Computed values

Compound & Space group & Case & Theory & Remark & net spin magnetization integrated over the cell [μ_B] \\
\hline
MoNi$_7$ & Fm$\bar{3}$m, no. 225 & point defect Mo$_{\mathrm{Ni}}^{×}$ (next to 12 Ni), periodic cell with 32 atoms & GGA-PBEsol & doubtful & 2.765 \\